With HSE06, we obtain for tetragonal Na₂ZnSiSe₄ (space group I-4, tetragonal) (at 2 GPa) a conduction-band effective mass of 0.23 mₑ. Calculations on a (110)-oriented slab of TiRh₂Al₃ (≈8-Å-thick layer, indices in the ordered crystal's lattice basis) with PBEsol+DMFT yield a maximum dynamically screened moment of a d shell in the paramagnetic state of 0.565 Bohr magnetons, a largest instantaneous d-electron local moment of 1.737 Bohr magnetons and a mass enhancement m*/m of 1.266. Calculations on Si on Ga's site next to a vacancy of In in InGaZnO4 (space group P2/m) (an ordered alloy) with HSE06 (remark: Si_Ga–v_In(+2) can rearrange into a lower defect; the host may rearrange around Si_Ga–v_In(+2); a lower state of Si_Ga–v_In(+2) may be missing; Si_Ga–v_In can rearrange into a lower defect; shallow levels aren't counted) yield a most positive stable charge state of 2 e. Calculations on monoclinic MnZn₅ (space group Cm, monoclinic) with r²SCAN yield a G-modulus of 39.7 GPa, a Young's modulus of 104 GPa, a Poisson coefficient of 0.31, a ρ_calc of 7.50 g/cm^3, a modulus of hydrostatic compression of 89.1 GPa and a universal anisotropy index (5G_V/G_R + K_V/K_R − 6) of 0.11. With r²SCAN, we obtain for the (001) orthorhombic Ba₂Nd₂Co₄O₁₁ surface (space group Pmmm, orthorhombic) (Co₂O₃ termination above 2 O, from the bulk band edges) (remark: 4f levels left out) a surface EA of 5.3 eV. Calculations on rhombohedral ScRh₄Sn₂ (space group R-3m, rhombohedral) with r²SCAN yield an optical dielectric constant (real part, 633 nm) of -0.77 and an imaginary permittivity ε″ at 633 nm of 16. Calculations on V on Cd's site in Cd4OS3 (space group Pmn21) (site 2a at 0 0.82 0.45) with r2SCAN with HSE06 band edges (remark: further charges may be stable) yield a ZPL energy for electron capture by the +2 charge state of 1.05 eV, an average phonon energy ⟨ħω⟩ for electron trapping at a defect of charge +2 of 45 meV and a classical electron capture barrier for charge state +2 of 0.03 eV. With r²SCAN, we obtain for monoclinic TiGeO₄ (space group P2₁/c, monoclinic) a V_zz(Ti) of -3.35 ×10²¹ V/m², a Ti-site field-gradient asymmetry parameter of 0.96, a magnitude of e²qQ/h at the Ti site of 20.0 MHz, a Ti NQR frequency ν_NQR (highest line) of 3.87 MHz, a V_zz(Ge) of -2.38 ×10²¹ V/m² and a Ge-site field-gradient asymmetry parameter of 0.33. With r²SCAN, we obtain for Sr2Ir3AuGa4 (space group P-4m2) a formation enthalpy of -0.6 eV/atom. Calculations on tetragonal ZrSiS (space group P4/nmm, tetragonal) with optB86b-vdW yield an isotropic shear modulus of 94.0 GPa, an isotropic Young's modulus of 229 GPa, a ν_iso of 0.217, an elastic tensor component C11 of 262 GPa, an elastic tensor component C12 of 76.1 GPa and an elastic tensor component C13 of 79.4 GPa. With r2SCAN+U, we obtain for monoclinic K₂CeMnO₄ (space group P2/m, monoclinic) a formation enthalpy of -2.5 eV/atom. Calculations on CdMg3Zn4Se8 (space group P3m1) with PBEsol yield a conduction-band effective mass of 0.12 mₑ. Calculations on FeGaTeO6 (space group P-31c) (at 300 K) with r2SCAN+U yield a lattice thermal conductivity along the a axis of 9.4 W/m·K, a b-direction phonon thermal conductivity k_ph of 9.4 W/m·K and a lattice thermal conductivity along the c axis of 8.8 W/m·K. Calculations on tetragonal ScNiAu₂ (space group I-4m2, tetragonal) with r²SCAN yield an average volume of scandium atoms by Bader partitioning of 9.8 Å3, an average volume of nickel atoms by Bader partitioning of 13.5 Å3 and an average volume of gold atoms by Bader partitioning of 20.3 Å3. Calculations on 1T-PtTe₂ (-1% [11-20] uniaxial strain) with r²SCAN yield a minimum optical phonon frequency ω_min at the Γ point (imaginary modes negative) of 110.3 cm⁻¹. Calculations on InGaAsP (space group P-4m2) (+1.5% uniaxial strain along [001]) with GFN1-xTB (tight binding) yield a minimum optical phonon frequency ω_min at the Γ point (imaginary modes negative) of 32.78 cm⁻¹. With r²SCAN, we obtain for tetragonal Ca₂Zn₇Ga (space group P-4m2, tetragonal) a Ca 3d projected DOS at the Fermi level (states/eV per Ca atom) of 0.59, a Zn 3d projected DOS at the Fermi level (states/eV per Zn atom) of 0.008, a Ga 4s projected DOS at the Fermi level (states/eV per Ga atom) of 0.042 and a Ga 4p projected DOS at the Fermi level (states/eV per Ga atom) of 0.47. Calculations on monoclinic BiAsO₃ (space group P2₁/m, monoclinic) with a calculation of effective masses (r2SCAN on HSE06's structure, without spin-orbit coupling) yield an electron effective mass for density of states calculations of 0.69 mₑ, a hole density-of-states effective mass of 2.35 mₑ, an average hole effective mass of 1.16 mₑ, a closest approach in energy of the next band to the lowest conduction band in the vicinity of the CBM of 0.94 eV, a m*_e along the lightest axis of 0.39 mₑ and a m*_e along the heaviest axis of 1.45 mₑ. Calculations on orthorhombic SrZnO₂ (space group Pna2₁, orthorhombic) with r²SCAN yield a bulk elastic modulus of 91 GPa. With r²SCAN, we obtain for Sc2RhCu (space group Pmma) a NN Sc–Cu separation of 2.75 Å and a NN Sc–Rh separation of 2.77 Å. Calculations on orthorhombic Sr₂Pd₅Ga₄ (space group Fmmm, orthorhombic) with r²SCAN yield a DOS(E_F) of 0.39 per eV per atom. With r²SCAN, we obtain for tetragonal Ba₂CuAuO₄ (space group P4/mmm, tetragonal) a calculated band gap with SOC of 0.00 eV. With r2SCAN+rVV10, we obtain for amorphous C₆₇Si₃₃ (2.208 g/cm3) (remark: a learned potential made the glass) a Cahill-Pohl minimum thermal conductivity at 300 K of 1.4 W/m·K, a high-temperature k_min from the Cahill model of 2.0 W/m·K, a longitudinal sound velocity of 9.29 km s⁻¹ and a S-wave velocity of 5.50 km s⁻¹. With r²SCAN, we obtain for Y3ZrNi8 (space group R3m) an Y 4d PDOS per atom integrated over occupied states of 2.4, an occupied Y 4d band center relative to the Fermi level of -2.71 eV, a Zr 4d PDOS per atom integrated over occupied states of 3.1, an occupied Zr 4d band center relative to the Fermi level of -2.57 eV, a Ni 3d PDOS per atom integrated over occupied states of 8.8 and an occupied Ni 3d band center relative to the Fermi level of -2.08 eV. With r²SCAN, we obtain for hexagonal Ta₂MnFe₃ (space group P6₃/mmc, hexagonal) a bulk elastic modulus of 183 GPa. With Boltzmann equation in the hybrid HSE06, we obtain for K3NdSb2O6 (space group P-3) (temperature: 300) an orientation-averaged phonon thermal conductivity at 300 K calculated with the HSE06 hybrid functional of 1.08 W/m·K, a smallest principal value of the HSE06 BTE lattice thermal conductivity tensor at 300 K of 0.69 W/m·K, a lattice thermal conductivity anisotropy ratio κ_max/κ_min at 300 K (BTE, HSE06) of 1.83, a HSE06-BTE average phonon linewidth normalized by frequency at 300 K of 7.08 % and a wave-like tunneling fraction of κ_L at 300 K from the Boltzmann transport equation with HSE06 of 28.68 %. Calculations on MoAuAl (space group I4mm) (on the lattice of NbAuAl) with HSE06 yield a density of states within about 0.2 eV of the Fermi energy of 0.464 states/eV per atom and an average band velocity magnitude at E_F of 4.035 10⁵ m/s. Calculations on tetragonal Zr₂TiZnC (space group P4/mmm, tetragonal) with r²SCAN yield a Zr 4d projected DOS at the Fermi level (states/eV per Zr atom) of 0.37, a Ti 3d projected DOS at the Fermi level (states/eV per Ti atom) of 0.79, a Zn 3d projected DOS at the Fermi level (states/eV per Zn atom) of 0.011 and a C 2p projected DOS at the Fermi level (states/eV per C atom) of 0.035. With r2SCAN+U+rVV10, we obtain for rhombohedral CdMn₃I₈ (space group R-3m, rhombohedral) a maximum spin moment within an atomic sphere of 4.63 Bohr magnetons. Calculations on tetragonal SrPtGe₂Si (space group I4mm, tetragonal) with HSE06 yield a calculated electronic band gap of 0.0 eV. Calculations on Hf2TlC (space group P63/mmc) with r²SCAN yield a pressure derivative of the highest mode frequency of 4.6 cm-1/GPa, a mode Grüneisen parameter of the highest-frequency phonon of 1.06, a lowest mode gamma of vibrations at 50 cm-1 or higher of 1.06 and a bulk modulus of 137 GPa. With PBEsol+DMFT at 600 K with a fixed double counting, paramagnetic, we obtain for orthorhombic Ti₄FeC₃ (space group Pmma, orthorhombic) (double counting: fixed, bands: pbesol, kelvin: 600) a paramagnetic DMFT band gap of 0.0 eV, a correlation-induced mass enhancement calculated with DMFT of 1.84, a DMFT electronic specific heat coefficient per formula unit of 18.7 mJ/(mol K²), a maximum single-axis long-lived local moment of the paramagnetic phase from DMFT of 1.31 Bohr magnetons and a largest single-axis instantaneous local moment from dynamical mean-field theory of 2.19 Bohr magnetons.